Computed values

r2SCAN+rVV10 run on VF5 in P21, No. 4 finished: electron effective mass = 8.40 m0
r2SCAN+U run on LaV(PO4)2 in C2/m, No. 12 finished: electron effective mass = 4.80 m0
PBEsol run on ordered AlP0.2As0.8 in I-4, No. 82 (remark: doubtful) finished: electron effective mass = 0.31 m0
rev-vdW-DF2 run on AlInSi2Te6 in P312, No. 149 (remark: doubtful) finished: electron effective mass = 0.22 m0
r2SCAN+U run on rutile FeF2 in P42/mnm finished: electron effective mass = 0.53 m0
GLLB-SC run on CS2 in P42/mnm, No. 136 finished: electron effective mass = 1.79 m0
r²SCAN run on CsRbZrO3 in C2/c, No. 15 finished: electron effective mass = 0.47 m0
r²SCAN run on Li5TcO6 in C2/m, No. 12 finished: electron effective mass = 1.80 m0
mBJ run on In6Al2PtO8 in Fm-3m, No. 225 finished: electron effective mass = 0.23 m0
r²SCAN run on AmGe(PO4)2 in C2/m finished: electron effective mass = 0.49 m0
r2SCAN+rVV10 run on K2HoYTe4 in P2/m finished: electron effective mass = 0.51 m0
r²SCAN run on SrBeAsF in P4/nmm finished: electron effective mass = 0.48 m0
HSE06 run on BaSr4N2S2 in C2/m, No. 12 finished: electron effective mass = 0.33 m0
r²SCAN run on Pb2TeO6 in P-31c, No. 163 finished: electron effective mass = 0.45 m0
r2SCAN+rVV10 run on ilmenite-type MgGeO3, -1% uniaxial strain along [0001] finished: electron effective mass = 0.35 m0
LAK run on Li2ZnBr4 in I-4, No. 82 finished: electron effective mass = 0.41 m0
r²SCAN run on BiAsTe3 in P21/m, No. 11 finished: electron effective mass = 0.13 m0
BEEF-vdW run on BeCd3TeS3 in Amm2, No. 38 finished: electron effective mass = 0.15 m0
r2SCAN+rVV10 run on C19H17BrO2 in P21 finished: electron effective mass = 4.80 m0
PBEsol run on TeSeO4 in Ima2, No. 46 finished: electron effective mass = 0.46 m0
r²SCAN run on Na2MnRh2S6 in C2/m, No. 12 finished: electron effective mass = 3.10 m0
r²SCAN run on Zn4MnS5 in Cm, No. 8 finished: electron effective mass = 0.63 m0
r2SCAN+U run on Mg2MnF6 in P42/mnm, No. 136 finished: electron effective mass = 0.54 m0
PBEsol run on Zr2PtNiGe2 in P-4m2 finished: electron effective mass = 0.74 m0
r2SCAN+rVV10 run on RbNa2In3Br6 in C2/m, No. 12 finished: electron effective mass = 0.80 m0
r2SCAN+rVV10 run on KCuPu2Te4 in Cmcm, No. 63 finished: electron effective mass = 14.00 m0
r2SCAN+rVV10 run on Rb2Li2PuTe4 in C2/m, No. 12 finished: electron effective mass = 6.10 m0
r2SCAN+U run on Mg2MnNbO6 in P1, No. 1 finished: electron effective mass = 9.80 m0
r2SCAN+rVV10 run on Hg2GeS in R3m finished: electron effective mass = 0.19 m0
r2SCAN+rVV10 run on CdIn6Br8 in R-3, No. 148 finished: electron effective mass = 0.50 m0
PBEsol run on BaLi4As2 in R-3m, No. 166, on the lattice of BaLi4Sb2 finished: electron effective mass = 0.41 m0
r²SCAN run on Sr2TaNO3 in Immm, No. 71, at 2 GPa (remark: doubtful) finished: electron effective mass = 0.28 m0